Computed values

compound; symmetry; method; result
MgAlGe; P4/nmm, tetragonal; DFT-r2SCAN; "conventional cell volume 111.6 Å³; number of formula units Z 2; volume per atom 18.60 Å³"
BaYCu2O5; P4/mmm, tetragonal; DFT-PBE; conventional cell volume (9 atoms) 114.6 Å³
K4Cu4SeS3; Imm2, orthorhombic; PET-OMAD-S+D3(BJ) (machine-learned potential); "conventional cell volume 487.2 Å³; number of formula units Z 2"
ordered InP0.6Sb0.4; I-4m2, tetragonal; BEEF-vdW; conventional cell volume (20 atoms) 613.9 Å³
D024 HfPd3; -; r²SCAN+rVV10; "conventional cell volume (Z = 4) 249.4 Å³; volume per atom 15.59 Å³"
CuNiSe2; P3m1, trigonal; DFT-r2SCAN; conventional cell volume (Z = 1) 71.80 Å³
InGa3N3As; P3m1, trigonal; DFT (LDA); conventional cell volume (Z = 1) 117.0 Å³
Ba3Ag3AuIn2; Cm, monoclinic; PET-MAD-S 1.6 (machine-learned potential); "conventional cell volume 541.2 Å³; number of atoms in the cell 18; volume per atom 30.07 Å³"
Ca26AgS27; I4/mmm, tetragonal; DFT-r2SCAN; conventional cell volume (Z = 2) 2482 Å³
Ca2Cu3Si; R-3m, rhombohedral; DFT-HSE06; "conventional cell volume (hexagonal axes, 18 atoms) 319.1 Å³; volume per atom 17.73 Å³"
Li2HgSnSe4; I-42m; DFT-r2SCAN; "conventional cell volume 419.7 Å³; number of atoms in the cell 16; volume per atom 26.23 Å³"
Pb2ZnHgTe4; Cmmm, orthorhombic; DFT-r2SCAN; conventional cell volume (16 atoms) 514.8 Å³
Ni2H; P-3m1, trigonal; DFT-r2SCAN; "conventional cell volume 23.04 Å³; number of formula units Z 1; volume per atom 7.680 Å³"
AcAmZr2O7; Imma; DFT-r2SCAN; "conventional cell volume 637.1 Å³; number of atoms in the cell 44"
NaLiTa2O6; Cmmm; TPSS; "conventional cell volume 237.0 Å³; number of formula units Z 2; volume per atom 11.85 Å³"
ZrIr6Al5; Cmmm, orthorhombic; MACE-MPA-0 (machine-learned potential); "conventional cell volume 347.4 Å³; number of formula units Z 2"